Calculated properties

| formula | symmetry | theory | remark | result |
|---|---|---|---|---|
| ZrCu2Se3 | No. 12 | r²SCAN | - | unit cell volume (24 atoms) 509.3 Å³ |
| ZnHgSeTe | No. 156 | PBEsol0+SOC | doubtful: the cell isn't fully relaxed | unit cell volume 333.7 Å³; number of formula units Z 3 |
| InZn8Y2Ag | No. 47 | PET-MAD-S 1.6 (machine-learned potential) | - | unit cell volume (12 atoms) 214.1 Å³; volume per atom 17.84 Å³ |
| Nb7Rh6 | R-3m | r²SCAN | - | unit cell volume (hexagonal axes, Z = 3) 629.1 Å³ |
| GdB6 | Pm-3m | PBE | - | unit cell volume 69.58 Å³; number of atoms in the cell 7 |
| InHg2AgS4 | No. 121 | r²SCAN | - | unit cell volume (16 atoms) 405.1 Å³ |
| cubic ZrO2 | No. 225 | PBEsol | - | unit cell volume (Z = 4) 129.9 Å³ |
| AlGa3In2Sb5As | No. 8 | PBEsol | - | unit cell volume (24 atoms) 708.3 Å³ |